sodium hafnium sulfide (Na₂HfS₃) (Fddd, No. 70) by r²SCANh => voltage window width ΔV (vs. Na) 2.06 V